Computed values

iron sesquioxide (Fe₂O₃) (space group Pmn2₁, orthorhombic)
functional: r2SCAN+U
conventional cell volume (Z = 2): 106.5 Å³